Simulation summary

| crystal | space group | case | experiment | functional | result |
|---|---|---|---|---|---|
| Ga6P5As | P-4m2 | - | - | DFT-PBEsol | formation energy per atom -0.39 eV per atom |
| Ag2S | Cmcm | - | Ag2S (P21/c): band gap 0.92 eV | DFT-PBEsol | theoretical lowest direct band-gap energy E_dir 0.926 eV |
| Cd3ZnSeS3 | Pmm2 | - | - | DFT-PBE | formation energy per atom -0.68 eV per atom |
| K2NaCo(CN)6 | Fm-3m | no spin | - | r2SCAN+rVV10 | calculated density 1.69 g/cc; cohesion energy 5.34 eV per atom |